{"formula": "Ga2In2As2PSb", "sg": "#35", "xc": "DFT-HSE06", "volume of the unit cell (16 atoms) [Å³]": 422.3}
{"formula": "sodium tetrachloromercurate(II) (Na2HgCl4)", "sg": "#55", "xc": "r2SCAN+rVV10", "volume of the unit cell [Å³]": 327.7, "number of atoms in the cell": 14}
{"formula": "ZrZn2Si", "sg": "P4/mmm", "xc": "optB88-vdW", "volume of the unit cell [Å³]": 64.36, "number of atoms in the cell": 4}
{"formula": "In4S5Te", "sg": "C2/m", "xc": "rev-vdW-DF2", "volume of the unit cell [Å³]": 501.7, "number of formula units Z": 2}
{"formula": "Ag6Si", "sg": "#12", "xc": "DFT-PBEsol", "volume of the unit cell [Å³]": 229.0, "number of atoms in the cell": 14, "volume per atom [Å³]": 16.35}
{"formula": "BaZr4N5", "sg": "C2/m", "xc": "DFT-r2SCAN", "volume of the unit cell [Å³]": 293.4, "number of atoms in the cell": 20}
{"formula": "GaBaH5", "sg": "#216", "xc": "DFT-r2SCAN", "volume of the unit cell [Å³]": 341.4, "number of formula units Z": 4}
{"formula": "Al5O8H", "sg": "#186", "xc": "DFT-r2SCAN", "volume of the unit cell [Å³]": 236.0, "number of atoms in the cell": 28}
{"formula": "C4Cl4S3", "sg": "#2", "xc": "r2SCAN+rVV10", "volume of the unit cell [Å³]": 448.0, "number of atoms in the cell": 22, "volume per atom [Å³]": 20.36}
{"formula": "InAs", "sg": "P63/mmc", "xc": "DFT-r2SCAN", "volume of the unit cell (4 atoms) [Å³]": 93.26}
{"formula": "Cu3MoN4", "sg": "Pmn21", "xc": "PET-OMat-S (machine-learned potential)", "volume of the unit cell (16 atoms) [Å³]": 185.6}
{"formula": "Al2Se2S3", "sg": "#12", "xc": "rev-vdW-DF2", "volume of the unit cell (Z = 2) [Å³]": 314.6}
{"formula": "PoTe3Se8", "sg": "#10", "xc": "rVV10", "volume of the unit cell (Z = 1) [Å³]": 347.8, "volume per atom [Å³]": 28.99}
{"formula": "Ga4FeMg", "sg": "#51", "xc": "DFT-r2SCAN", "volume of the unit cell (12 atoms) [Å³]": 192.0, "volume per atom [Å³]": 16.00}
{"formula": "CsAgAu2S2", "sg": "C2/m", "xc": "r2SCAN+rVV10", "volume of the unit cell [Å³]": 335.3, "number of atoms in the cell": 12}
{"formula": "PdCoSi2", "sg": "#26", "xc": "DFT-r2SCAN", "volume of the unit cell (Z = 2) [Å³]": 104.2, "volume per atom [Å³]": 13.03}